ScYO3 (Ibca, #73) by DFT-r2SCAN → B/G ratio 2.20, compressional wave velocity 7.59 km/s, S-wave velocity VS 4.04 km/s, average speed of sound 4.51 km/s, Debye temperature TD 566 K, κ_min 1.5 W m-1 K-1
Al8Ir2W (Immm, #71) by DFT-r2SCAN (remark: metallic, and in good metals electrons carry most of the heat) → B/G ratio 1.62, compressional wave velocity 6.17 km/s, S-wave velocity VS 3.59 km/s, average speed of sound 3.98 km/s, Debye temperature TD 480 K, κ_min 1.2 W m-1 K-1
ZnNi4Mg2Ge3 (P-4m2, #115) by DFT-r2SCAN (remark: metallic, and in good metals electrons carry most of the heat) → B/G ratio 5.58, compressional wave velocity 4.73 km/s, S-wave velocity VS 1.80 km/s, average speed of sound 2.04 km/s, Debye temperature TD 248 K, κ_min 0.78 W m-1 K-1
GaIrMnV (I-4m2, #119) by DFT-r2SCAN (remark: metallic, and in good metals electrons carry most of the heat) → B/G ratio 2.33, compressional wave velocity 4.92 km/s, S-wave velocity VS 2.57 km/s, average speed of sound 2.88 km/s, Debye temperature TD 358 K, κ_min 0.98 W m-1 K-1
GaNi4Ca2As3 (P-4m2, #115) by DFT-r2SCAN (remark: metallic, and in good metals electrons carry most of the heat) → B/G ratio 2.35, compressional wave velocity 5.20 km/s, S-wave velocity VS 2.71 km/s, average speed of sound 3.03 km/s, Debye temperature TD 358 K, κ_min 0.93 W m-1 K-1
ZrGa2Ba3O8 (P-3m1, #164) by DFT-r2SCAN → B/G ratio 1.94, compressional wave velocity 5.52 km/s, S-wave velocity VS 3.05 km/s, average speed of sound 3.40 km/s, Debye temperature TD 404 K, κ_min 1.0 W m-1 K-1
Ta3O6N (Cm, #8) by DFT-r2SCAN → B/G ratio 2.58, compressional wave velocity 6.42 km/s, S-wave velocity VS 3.24 km/s, average speed of sound 3.63 km/s, Debye temperature TD 452 K, κ_min 1.3 W m-1 K-1
GaCu6Y12 (Im-3, #204) by DFT-r2SCAN (remark: metallic, and in good metals electrons carry most of the heat) → B/G ratio 2.02, compressional wave velocity 4.28 km/s, S-wave velocity VS 2.34 km/s, average speed of sound 2.61 km/s, Debye temperature TD 265 K, κ_min 0.58 W m-1 K-1
Rh2BiTe2 (P63/mmc, #194) by r²SCAN+rVV10 (remark: metallic, and in good metals electrons carry most of the heat) → B/G ratio 2.32, compressional wave velocity 3.30 km/s, S-wave velocity VS 1.73 km/s, average speed of sound 1.93 km/s, Debye temperature TD 202 K, κ_min 0.47 W m-1 K-1
NbTi2P2 (P4/mbm, #127) by DFT-r2SCAN (remark: metallic, and in good metals electrons carry most of the heat) → B/G ratio 1.77, compressional wave velocity 7.16 km/s, S-wave velocity VS 4.07 km/s, average speed of sound 4.52 km/s, Debye temperature TD 549 K, κ_min 1.4 W m-1 K-1
Pt3AuAs8 (R-3) by DFT-r2SCAN (remark: metallic, and in good metals electrons carry most of the heat) → B/G ratio 1.88, compressional wave velocity 4.77 km/s, S-wave velocity VS 2.66 km/s, average speed of sound 2.96 km/s, Debye temperature TD 333 K, κ_min 0.80 W m-1 K-1
MgTi3Pd12 (P4/mmm) by DFT-r2SCAN (remark: metallic, and in good metals electrons carry most of the heat) → B/G ratio 2.33, compressional wave velocity 5.26 km/s, S-wave velocity VS 2.75 km/s, average speed of sound 3.07 km/s, Debye temperature TD 372 K, κ_min 0.99 W m-1 K-1
SnP2O6F2 (P-3, #147) by r²SCAN+rVV10 → B/G ratio 1.15, compressional wave velocity 4.21 km/s, S-wave velocity VS 2.67 km/s, average speed of sound 2.94 km/s, Debye temperature TD 371 K, κ_min 0.96 W m-1 K-1
SnY2Te4 (C2/m, #12) by r²SCAN+rVV10 → B/G ratio 1.93, compressional wave velocity 3.31 km/s, S-wave velocity VS 1.83 km/s, average speed of sound 2.04 km/s, Debye temperature TD 186 K, κ_min 0.36 W m-1 K-1
Ni2P3O10 (P21/m, #11) by r²SCAN+U → B/G ratio 1.88, compressional wave velocity 6.95 km/s, S-wave velocity VS 3.87 km/s, average speed of sound 4.31 km/s, Debye temperature TD 572 K, κ_min 1.6 W m-1 K-1
AgRhZr4 (P4/mmm, #123) by DFT-r2SCAN (remark: metallic, and in good metals electrons carry most of the heat) → B/G ratio 2.59, compressional wave velocity 4.86 km/s, S-wave velocity VS 2.45 km/s, average speed of sound 2.75 km/s, Debye temperature TD 300 K, κ_min 0.73 W m-1 K-1